Computed values

At the r2SCAN+U level, SnCrSbO6 [P-31c] shows a mean spins with what they induce (Cr) of 3 μB.
At the r²SCAN level, MnCo5S8 [F-43m] shows a mean spins with what they induce (Mn) of 4.72 μB.
At the r²SCAN level, Al2MnSi [P6_3/mmc] (remark: The state that began with all its spins parallel has lost its moments, and lies 12 meV per spin above this order in r2SCAN, which is far less than parallel spins do in the model. So its spins don't follow the model, and none of these values can be relied on) shows a mean spins with what they induce (Mn) of 0.62 μB.
At the r²SCAN level, HfCo2Ge [Cmcm] shows a mean spins with what they induce (Co) of 1.07 μB.